r2SCAN+rVV10 predicts that Li4HgSn3F18 in R-3 has a cell volume (hexagonal axes) of 908.7 Å³, a number of atoms in the cell of 78 and a volume per atom of 11.65 Å³.

MACE-MPA-0 (machine-learned potential) predicts that Sc2Pd2Zn in Immm has a cell volume of 184.9 Å³ and a number of formula units Z of 2.

DFT-r2SCAN gives copper selenophosphate (Cu3PSe4) in P-43m a cell volume of 164.2 Å³ and a number of formula units Z of 1.

DFT-PBEsol predicts that ordered Cd0.25Zn0.75Se in R3m has a cell volume (hexagonal axes) of 569.1 Å³ and a number of atoms in the cell of 24.

PET-OMat-S (machine-learned potential) gives In2MnZrTe4 in I-42m a cell volume (16 atoms) of 523.0 Å³.

PBE+D3(BJ) predicts that Li2CaSnO4 in P-3m1 has a cell volume of 102.9 Å³, a number of formula units Z of 1 and a volume per atom of 12.86 Å³.

MACE-MPA-0 (machine-learned potential) predicts that LaTe in P63/mmc has a cell volume (4 atoms) of 138.5 Å³ and a volume per atom of 34.63 Å³.

PBE+D3(BJ) gives O1-nickel(IV) oxide a cell volume (Z = 1) of 30.18 Å³.